First-principles data

- Sn3GeTe4 in Amm2: r2SCAN+rVV10 volume of the conventional unit cell 499.1 Å³, number of formula units Z 2
- scandium tantalum oxide ScTaO4 in Cmc21: r2SCAN meta-GGA volume of the conventional unit cell 304.8 Å³, number of atoms in the cell 24
- Cs2IrCl4I2 in I4/mmm: r2SCAN meta-GGA volume of the conventional unit cell (Z = 2) 601.3 Å³
- strontium aluminum hydride SrAl2H2 in P-3m1: r2SCAN-L volume of the conventional unit cell 82.94 Å³, number of formula units Z 1
- yttrium palladium gold boride YPd3AuB in P6/mmm: r2SCAN meta-GGA volume of the conventional unit cell 195.6 Å³, number of atoms in the cell 12, volume per atom 16.30 Å³
- strontium actinium hafnium oxide SrAc2HfO6 in P21/c: r2SCAN meta-GGA volume of the conventional unit cell 321.6 Å³, number of formula units Z 2, volume per atom 16.08 Å³
- ordered MgS0.75Se0.125Te0.125 in Cm: GGA-PBEsol volume of the conventional unit cell 771.8 Å³, number of atoms in the cell 32
- intermetallic ZrInSn in Cmcm: PET-MAD-S 1.6 (machine-learned potential) volume of the conventional unit cell 272.3 Å³, number of atoms in the cell 12, volume per atom 22.69 Å³
- intermetallic MnCo3Ga2 in P4/nmm: r2SCAN meta-GGA volume of the conventional unit cell 139.1 Å³, number of formula units Z 2
- Cs3K2NaSb2 in P3m1: GGA-PBE volume of the conventional unit cell 383.6 Å³, number of formula units Z 1, volume per atom 47.95 Å³
- sodium gallium germanide Na5GaGe2 in P21/m: PET-OMat-S (machine-learned potential) volume of the conventional unit cell 433.3 Å³, number of atoms in the cell 16, volume per atom 27.08 Å³
- vanadium chromium carbide VCrC in P21212: r2SCAN meta-GGA volume of the conventional unit cell 122.9 Å³, number of atoms in the cell 12